First-principles data

With r2SCAN meta-GGA, we obtain for Na4NpO5 [I4/m] (at 600 K) a frequency below which heat is carried (50%) of 54 cm-1 and a frequency below which heat is carried (90%) of 438 cm-1.

Calculations on CoGeTeO₆ [P3̄1c, #163] (temperature: 600 K) with r²SCAN+U yield a frequency below which heat is carried (50%) of 79 cm-1 and a frequency below which heat is carried (90%) of 261 cm-1.

With r2SCAN meta-GGA, we obtain for ZnTaO₃F [P1̄, #2] (temperature: 300 K) a frequency below which heat is carried (50%) of 51 cm-1 and a frequency below which heat is carried (90%) of 321 cm-1.

Calculations on CaMnSn [P4/nmm, #129] (temperature: 600 K) with r2SCAN meta-GGA yield a frequency below which heat is carried (50%) of 51 cm-1 and a frequency below which heat is carried (90%) of 138 cm-1.

Calculations on Sr₂CuTe₂F₂ [P4̄m2, #115] (temperature: 300 K) with r2SCAN meta-GGA yield a frequency below which heat is carried (50%) of 40 cm-1 and a frequency below which heat is carried (90%) of 115 cm-1.

Calculations on double perovskite Ca₂GaTaO₆ (temperature: 300 K) with r2SCAN meta-GGA yield a frequency below which heat is carried (50%) of 78 cm-1 and a frequency below which heat is carried (90%) of 250 cm-1.

Calculations on TlCoUS3 [Cmcm] (at 300 K) with r2SCAN meta-GGA yield a frequency below which heat is carried (50%) of 68 cm-1 and a frequency below which heat is carried (90%) of 117 cm-1.

Calculations on CsGdP₄O₁₂ [P2₁/c, #14] (temperature: 300 K) with r2SCAN meta-GGA yield a frequency below which heat is carried (50%) of 37 cm-1 and a frequency below which heat is carried (90%) of 336 cm-1.

With r²SCAN+U+rVV10, we obtain for Cr₂O₅ [Pmmn, #59] (temperature: 600 K) a frequency below which heat is carried (50%) of 80 cm-1 and a frequency below which heat is carried (90%) of 558 cm-1.

Calculations on TiFeAl₂ [F4̄3m, #216] (temperature: 300 K) with r2SCAN meta-GGA yield a frequency below which heat is carried (50%) of 117 cm-1 and a frequency below which heat is carried (90%) of 189 cm-1.

Calculations on α-NbO(PO₄) (temperature: 300 K) with r2SCAN meta-GGA yield a frequency below which heat is carried (50%) of 92 cm-1 and a frequency below which heat is carried (90%) of 352 cm-1.

With r²SCAN+U, we obtain for Mn2(HPO3)F2 [Pnma] (at 600 K) a frequency below which heat is carried (50%) of 57 cm-1 and a frequency below which heat is carried (90%) of 189 cm-1.

Calculations on ordered Cd₀.₈Zn₀.₂S [R3m, #160] (temperature: 300 K) with r2SCAN meta-GGA yield a frequency below which heat is carried (50%) of 36 cm-1 and a frequency below which heat is carried (90%) of 71 cm-1.

Calculations on CrSnO₄ [C2/m, #12] (temperature: 300 K) with r²SCAN+U yield a frequency below which heat is carried (50%) of 108 cm-1 and a frequency below which heat is carried (90%) of 263 cm-1.

With r2SCAN meta-GGA, we obtain for C54-TiSi₂ (temperature: 600 K) a frequency below which heat is carried (50%) of 155 cm-1 and a frequency below which heat is carried (90%) of 292 cm-1.

Calculations on GdWO4Cl [C2/m] (at 300 K) with r2SCAN meta-GGA yield a frequency below which heat is carried (50%) of 38 cm-1 and a frequency below which heat is carried (90%) of 195 cm-1.

With r2SCAN meta-GGA, we obtain for PbLa3VO8 [Cmcm] (at 600 K) a frequency below which heat is carried (50%) of 47 cm-1 and a frequency below which heat is carried (90%) of 389 cm-1.

Calculations on KMgBi [P4/nmm] (at 300 K) with r²SCAN+rVV10 yield a frequency below which heat is carried (50%) of 36 cm-1 and a frequency below which heat is carried (90%) of 77 cm-1.

Calculations on Ag₂CuMnO₄ [P2/m, #10] (temperature: 300 K) with r²SCAN+U yield a frequency below which heat is carried (50%) of 92 cm-1 and a frequency below which heat is carried (90%) of 257 cm-1.

Calculations on K2NaAlP2 [Ibam] (at 300 K) with r²SCAN+rVV10 yield a frequency below which heat is carried (50%) of 55 cm-1 and a frequency below which heat is carried (90%) of 176 cm-1.

Calculations on double perovskite Sr₂CaIrO₆ (temperature: 300 K) with r2SCAN meta-GGA yield a frequency below which heat is carried (50%) of 55 cm-1 and a frequency below which heat is carried (90%) of 129 cm-1.

With r2SCAN meta-GGA, we obtain for ζ-Nb₂O₅ (temperature: 300 K) a frequency below which heat is carried (50%) of 73 cm-1 and a frequency below which heat is carried (90%) of 259 cm-1.

With r²SCAN+U, we obtain for FeSbO₄ [Cmmm, #65] (temperature: 300 K) a frequency below which heat is carried (50%) of 108 cm-1 and a frequency below which heat is carried (90%) of 271 cm-1.

With r²SCAN+U, we obtain for MnSc₂O₄ [Fd3̄m, #227] (temperature: 300 K) a frequency below which heat is carried (50%) of 71 cm-1 and a frequency below which heat is carried (90%) of 204 cm-1.

Calculations on ordered MoSe₁.₅S₀.₅ [P6̄m2, #187] (temperature: 600 K) with r²SCAN+rVV10 yield a frequency below which heat is carried (50%) of 80 cm-1 and a frequency below which heat is carried (90%) of 139 cm-1.

With r2SCAN meta-GGA, we obtain for CuGeF₆ [P1̄, #2] (temperature: 600 K) a frequency below which heat is carried (50%) of 70 cm-1 and a frequency below which heat is carried (90%) of 371 cm-1.

Calculations on MgMn₂F₆ [R3̄, #148] (temperature: 300 K) with r²SCAN+U yield a frequency below which heat is carried (50%) of 45 cm-1 and a frequency below which heat is carried (90%) of 136 cm-1.

Calculations on FeSiP3O11 [R-3c] (at 300 K) with r²SCAN+U yield a frequency below which heat is carried (50%) of 63 cm-1 and a frequency below which heat is carried (90%) of 187 cm-1.

With r²SCAN+rVV10, we obtain for PtAsS4 [C2/m] (at 600 K) a frequency below which heat is carried (50%) of 58 cm-1 and a frequency below which heat is carried (90%) of 142 cm-1.

Calculations on BaPtRuO6 [P312] (at 600 K) with r2SCAN meta-GGA yield a frequency below which heat is carried (50%) of 61 cm-1 and a frequency below which heat is carried (90%) of 174 cm-1.

Calculations on MgCdGe₂P₄ [I4̄, #82] (temperature: 600 K) with r2SCAN meta-GGA yield a frequency below which heat is carried (50%) of 41 cm-1 and a frequency below which heat is carried (90%) of 122 cm-1.

With r²SCAN+U, we obtain for Ga2CrSbO8 [Cmmm] (at 300 K) a frequency below which heat is carried (50%) of 97 cm-1 and a frequency below which heat is carried (90%) of 240 cm-1.